First-principles data

According to the study of a molecule's splitting in DFT (r2SCAN, on a path from the gas that only a learned potential relaxed), the In₉Sn₇OTe₁₅(022̄1) surface (R3m) (remark: on the In4Sn4Te7 side of (02−21)) has a DFT-r2SCAN reaction barrier for H₂O dissociation starting from the free molecule and clean surface of 0.00 eV.